Within revTPSS, interstitial F in AlHf4N3 (space group P63/mmc) is found to have a single-atom fluorine binding energy in the host of 2.88 eV, a partial atomic volume of a single added F atom of 4.2 Å3 and a total magnetic moment of the cell with one extra F atom relative to the pristine cell of 0.00 μB.